DFT results

r²SCAN run on La5NiGe2 (Pbam, no. 55) finished: bulk modulus = 53 GPa
PET-OMAD-S (machine-learned potential) run on Al4PAs3 (Pm, no. 6) finished: bulk modulus = 71 GPa
r²SCAN+rVV10 run on Rb2BrCl5 (Pmc21) finished: bulk modulus = 15 GPa
r²SCAN run on TaGe2 (I4/mmm) finished: bulk modulus = 161 GPa
r²SCAN run on Ba3Zn2Ga2 (C2/m, no. 12) finished: bulk modulus = 24 GPa
r²SCAN run on Y2(CO3)3 (I213, no. 199) finished: bulk modulus = 69 GPa
r²SCAN run on Sr3Zn3Ga (C2/m, no. 12) finished: bulk modulus = 31 GPa
r²SCAN run on MgPd3Au2 (P-62m, no. 189) finished: bulk modulus = 147 GPa
r²SCAN+U run on Ni(BrO3)2 (P21, no. 4) finished: bulk modulus = 32 GPa
r²SCAN run on Pd17Tl7 (P4/mmm, no. 123) finished: bulk modulus = 141 GPa
r²SCAN+U run on ZnNi3B4O10 (P1, no. 1) finished: bulk modulus = 147 GPa
r²SCAN run on Sr2ZnHfS5 (Cmc21) finished: bulk modulus = 52 GPa
r²SCAN+rVV10 run on Pb6LaO7Cl (C2/m) finished: bulk modulus = 30 GPa
r²SCAN run on Ag3Cr3TiS8 (Cm, no. 8) finished: bulk modulus = 65 GPa
r²SCAN run on Pd4Cu2Ag (R-3m) finished: bulk modulus = 163 GPa
r²SCAN run on ScZn12 (I4/mmm) finished: bulk modulus = 98 GPa
r²SCAN+U run on 9R-CsNiF3 finished: bulk modulus = 50 GPa
HSE06+D3(BJ) run on ZrTiVS6 (P3m1) finished: bulk modulus = 46 GPa
r²SCAN run on TlThF5 (P21/c) finished: bulk modulus = 44 GPa
r²SCAN run on HfTi5N5 (C2/m) finished: bulk modulus = 248 GPa
r²SCAN run on TiS (Pnma) finished: bulk modulus = 132 GPa
r²SCAN run on Ba3Ga2SnO8 (P-3m1) finished: bulk modulus = 105 GPa
r²SCAN+D4 run on Al2SiS2 (R-3m) finished: bulk modulus = 35 GPa
r²SCAN run on EuPdIn2 (Cmcm) finished: bulk modulus = 63 GPa
vdW-DF2 run on ZnIr2Ge (Fm-3m, no. 225) finished: bulk modulus = 151 GPa
r²SCAN+U run on Co3TeO8 (P63mc, no. 186) finished: bulk modulus = 151 GPa
r²SCAN run on Nb8W (I4/mmm, no. 139) finished: bulk modulus = 185 GPa
r²SCAN+rVV10 run on C8H7FO3 (C2) finished: bulk modulus = 17 GPa
HISS+SOC run on SrNiSO6 (P312) finished: bulk modulus = 148 GPa
GGA-PBEsol run on alpha-Pt2Si finished: bulk modulus = 231 GPa
r²SCAN run on NaLiBaMgP2 (Pmc21) finished: bulk modulus = 43 GPa
r²SCAN+rVV10 run on Cs2AgHgCl6 (I4/mmm, no. 139) finished: bulk modulus = 22 GPa